Simulation summary

TiPd₂Pt₃ (space group Cmmm, No. 65) | r2SCAN meta-GGA | unscreened plasma energy of free electrons 4.86 eV | least unscreened plasma energy over polarisations 4.39 eV | lowest plasmon 21.84 eV | sunlight absorbed by an opaque piece 34 % | daylight through a 10 nm film 11 % | width of hyperbolic range 0.00 eV
HoFe2B2 (space group I4/mmm) | r2SCAN meta-GGA | unscreened plasma energy of free electrons 3.95 eV | least unscreened plasma energy over polarisations 3.52 eV | lowest plasmon 18.65 eV | sunlight absorbed by an opaque piece 46 % | daylight through a 10 nm film 23 % | width of hyperbolic range 0.00 eV
Mg6AgGa2 (space group C2/m) | r2SCAN meta-GGA | unscreened plasma energy of free electrons 6.44 eV | least unscreened plasma energy over polarisations 6.37 eV | lowest plasmon 11.85 eV | plasmonic quality −ε1/ε2 at 633 nm 1.2 | sunlight absorbed by an opaque piece 17 % | daylight through a 10 nm film 15 %
LaZr₂Rh₂ (space group I4/mmm, No. 139) | r2SCAN meta-GGA | unscreened plasma energy of free electrons 3.47 eV | least unscreened plasma energy over polarisations 2.79 eV | lowest plasmon 12.25 eV | sunlight absorbed by an opaque piece 45 % | daylight through a 10 nm film 25 % | width of hyperbolic range 0.00 eV
CuAuTe (space group C2/m, No. 12) | r2SCAN+rVV10 | unscreened plasma energy of free electrons 3.07 eV | least unscreened plasma energy over polarisations 2.10 eV | lowest plasmon 13.85 eV | sunlight absorbed by an opaque piece 54 % | daylight through a 10 nm film 27 % | width of hyperbolic range 0.00 eV
Hf₄CN₃ (space group Pm3̄m, No. 221) | r2SCAN meta-GGA | unscreened plasma energy of free electrons 7.54 eV | lowest plasmon 2.89 eV | width of clear window above plasmon 0.00 eV | plasmonic quality −ε1/ε2 at 633 nm 3.9 | sunlight absorbed by an opaque piece 19 % | daylight through a 10 nm film 67 %
Ca₅Pd₆Si₆ (space group Im3̄m, No. 229) | r2SCAN meta-GGA | unscreened plasma energy of free electrons 3.82 eV | lowest plasmon 14.07 eV | sunlight absorbed by an opaque piece 52 % | daylight through a 10 nm film 32 % | mean interband ε2 from 800 to 2500 nm 19
YbPt (space group Pnma, No. 62) | r2SCAN meta-GGA | unscreened plasma energy of free electrons 2.03 eV | least unscreened plasma energy over polarisations 1.63 eV | sunlight absorbed by an opaque piece 46 % | daylight through a 10 nm film 24 % | mean interband ε2 from 800 to 2500 nm 30
ZrAs2Se (space group P4mm) | r2SCAN+rVV10 | unscreened plasma energy of free electrons 4.35 eV | least unscreened plasma energy over polarisations 0.38 eV | lowest plasmon 18.50 eV | plasmonic quality −ε1/ε2 at 633 nm 0.13 | sunlight absorbed by an opaque piece 47 % | daylight through a 10 nm film 38 %
Sr2MgIn3 (space group Cm) | r2SCAN meta-GGA | unscreened plasma energy of free electrons 3.08 eV | least unscreened plasma energy over polarisations 2.38 eV | lowest plasmon 10.83 eV | plasmonic quality −ε1/ε2 at 633 nm 0.17 | sunlight absorbed by an opaque piece 43 % | daylight through a 10 nm film 20 %
MgNi₂In₂ (space group Pmmn, No. 59) | r2SCAN meta-GGA | unscreened plasma energy of free electrons 5.93 eV | least unscreened plasma energy over polarisations 5.27 eV | lowest plasmon 12.69 eV | plasmonic quality −ε1/ε2 at 633 nm 0.67 | sunlight absorbed by an opaque piece 35 % | daylight through a 10 nm film 44 %
Hf₃Ni₇As₄ (space group C2/m, No. 12) | r2SCAN meta-GGA | unscreened plasma energy of free electrons 2.26 eV | least unscreened plasma energy over polarisations 1.87 eV | lowest plasmon 19.92 eV | sunlight absorbed by an opaque piece 48 % | daylight through a 10 nm film 25 % | width of hyperbolic range 0.00 eV
NbPtAu (space group Cmcm, No. 63) | r2SCAN meta-GGA | unscreened plasma energy of free electrons 4.84 eV | least unscreened plasma energy over polarisations 2.64 eV | lowest plasmon 12.44 eV | sunlight absorbed by an opaque piece 42 % | daylight through a 10 nm film 21 % | width of hyperbolic range 0.00 eV
Nb₂CuAs (space group P2₁/m, No. 11) | r2SCAN meta-GGA | unscreened plasma energy of free electrons 2.35 eV | least unscreened plasma energy over polarisations 2.07 eV | lowest plasmon 19.59 eV | sunlight absorbed by an opaque piece 44 % | daylight through a 10 nm film 21 % | width of hyperbolic range 0.00 eV
Hf₆CN (space group P3̄1c, No. 163) | r2SCAN meta-GGA | unscreened plasma energy of free electrons 2.21 eV | lowest plasmon 17.69 eV | sunlight absorbed by an opaque piece 48 % | daylight through a 10 nm film 24 % | width of hyperbolic range 0.00 eV | mean interband ε2 from 800 to 2500 nm 32
RhZn3 (space group Pmmn) | r2SCAN meta-GGA | unscreened plasma energy of free electrons 5.61 eV | least unscreened plasma energy over polarisations 4.62 eV | lowest plasmon 14.42 eV | plasmonic quality −ε1/ε2 at 633 nm 0.17 | sunlight absorbed by an opaque piece 38 % | daylight through a 10 nm film 27 %